Computed values

C3 Mg2 N7 Sc2 Zr6 (space group Cmmm)
functional: r2SCAN
volume of the unit cell: 479.6 Å³
number of atoms in the cell: 40
volume per atom: 11.99 Å³

S1 Sb2 Se1 Te2 (space group P-1)
functional: PET-OMAD-S+D3(BJ) (machine-learned potential)
volume of the unit cell: 310.8 Å³
number of formula units Z: 2

Au2 Ti1 (space group I4/mmm)
functional: PBEsol
volume of the unit cell: 98.70 Å³
number of atoms in the cell: 6

Ce3 Li1 Na2 S6 (space group C2/m)
functional: PBEsol
volume of the unit cell: 547.4 Å³
number of formula units Z: 2
volume per atom: 22.81 Å³

Ba3 N21 Ti14 (space group R3)
functional: r2SCAN
volume of the unit cell (hexagonal axes): 1482 Å³
number of atoms in the cell: 114

Ag1 Ga1 Mn1 Ni1 (space group P4mm)
functional: PBE
volume of the unit cell (4 atoms): 56.48 Å³

O9 Sc2 Sn3 (space group P63/mcm)
functional: r2SCAN
volume of the unit cell: 394.0 Å³
number of atoms in the cell: 28
volume per atom: 14.07 Å³

Ca1 Hf1 N2 (space group I41/amd)
functional: HSE06
volume of the unit cell (Z = 4): 206.0 Å³
volume per atom: 12.88 Å³

Cu2 Mo2 S5 (space group P-3m1)
functional: r²SCAN+rVV10
volume of the unit cell (Z = 1): 143.6 Å³

ZnMoN2 (space group P63mc)
functional: r2SCAN
volume of the unit cell: 84.00 Å³
number of atoms in the cell: 8

Ge3 S3 Se1 Sn3 Te2 (space group Cm)
functional: PBEsol
volume of the unit cell: 587.6 Å³
number of atoms in the cell: 24

Al10 Co3 Pt1 Rh1 (space group Pm)
functional: MACE-MPA-0 (machine-learned potential)
volume of the unit cell (15 atoms): 236.7 Å³

BSF (space group Pnnm)
functional: HSE06+D3
volume of the unit cell (Z = 4): 158.9 Å³

Cu2 O2 Pb1 (space group C2/c)
functional: vdW-DF-cx
volume of the unit cell: 294.6 Å³
number of atoms in the cell: 20

gamma-MnO2 (space group C2/m)
functional: HSE06
remark: not the ground state
volume of the unit cell: 172.9 Å³
number of atoms in the cell: 18

Al1 C1 Y2 Zn1 (space group P4/mmm)
functional: r2SCAN
volume of the unit cell: 96.81 Å³
number of formula units Z: 1

Ge1 O2 (space group C2221)
functional: PET-OMAD-S (machine-learned potential)
volume of the unit cell (Z = 8): 391.8 Å³
volume per atom: 16.33 Å³

Sc4Pt2PdNi (space group R-3m)
functional: r2SCAN
volume of the unit cell (hexagonal axes): 415.5 Å³
number of formula units Z: 3

Co1 Lu1 Si1 (space group P4/nmm)
functional: PBEsol
volume of the unit cell: 95.05 Å³
number of atoms in the cell: 6

Mg2 Se1 Te1 (space group R3m)
functional: SCAN
volume of the unit cell (hexagonal axes): 355.7 Å³
number of atoms in the cell: 12

Cl1 Li1 N1 Y1 (space group R3m)
functional: PBE+D3(BJ)
volume of the unit cell (hexagonal axes): 190.6 Å³
number of formula units Z: 3
volume per atom: 15.88 Å³

Ag3 Ba2 Lu1 O6 (space group P4/mmm)
functional: SevenNet-l3i5 (machine-learned potential)
volume of the unit cell: 208.7 Å³
number of formula units Z: 1
volume per atom: 17.39 Å³

Br5 Cs2 O1 W1 (space group I4mm)
functional: PET-MAD-S 1.6 (machine-learned potential)
volume of the unit cell (Z = 2): 610.4 Å³

Sn1 W1 (space group I4/mmm)
functional: HISS
volume of the unit cell (8 atoms): 160.6 Å³